r2SCAN meta-GGA predicts that tetragonal NbPtGa₂ in P4/mmm has a reflectance (450 nm) of 50 %, a reflectance (550 nm) of 52 %, a reflectance (633 nm) of 52 % and a reflectance (650 nm) of 51 %.

r2SCAN meta-GGA predicts that monoclinic Ag₂CuPuO₆ in C2/m has a nearest neighbours (Cu–O) of 1.84 Å, a nearest neighbours (Pu–O) of 1.84 Å and a nearest neighbours (Ag–O) of 2.23 Å.